r2SCAN meta-GGA run on MoNiO3 (R-3), under biaxial strain of +1% in the (0001) plane finished: lowest zone-center optical phonon frequency (negative if imaginary) = -250.4 cm^-1
HSE06 hybrid DFT run on ordered Ga0.75Al0.25P0.5Sb0.5 (Pmm2) finished: longitudinal wave velocity of the polycrystalline aggregate = 5.213 km/s, S-wave velocity of the polycrystalline material = 3.046 km/s, Debye temperature derived from elastic moduli = 346.5 K
r2SCAN+rVV10 run on K3LaEr2Se6 (C2/m) finished: average Bader charge of K = 0.80 e, average Bader charge of La = 1.85 e, average Bader charge of Er = 1.91 e, average Bader charge of Se = -1.34 e
r2SCAN+rVV10 run on dibenzotetrathiafulvalene (P2/c) finished: shortest C–H bond length = 1.08 Å, shortest C–C distance = 1.35 Å, shortest C–S bond length = 1.75 Å